Calculated properties

According to r2SCAN, monoclinic sodium hexafluoroscandate has an elastic constant C$_{11}$ of 79.1 GPa, an elastic constant C$_{12}$ of 37.1 GPa, an elastic constant C$_{13}$ of 27.3 GPa, an elastic constant C$_{22}$ of 103 GPa, an elastic constant C$_{23}$ of 30.5 GPa and an elastic constant C$_{33}$ of 77.1 GPa.
At the r2SCAN+rVV10 level, CsTlPbBi2 (I-4m2) shows a ρλ figure of merit along the worst transport axis of 69.5 ×10⁻¹⁶ Ω m².